Simulation summary

1. SrSc2O4 (Pnma): r²SCAN me* 0.91 m0
2. orthorhombic La₆Au₂Zn (Immm, #71): r²SCAN N(EF) including spin-orbit coupling 1.20 per eV per atom
3. hexagonal Sc₂CuAs₂ (P6₃/mmc, #194): r²SCAN elastic modulus c11 200 GPa, elastic modulus c12 87.9 GPa, elastic modulus c13 59.5 GPa, elastic modulus c33 131 GPa, elastic modulus c44 63.6 GPa
4. C15 ZrCr₂ (Fd3̄m, #227): HSEsol m_spin(Cr) 3.29 μ_B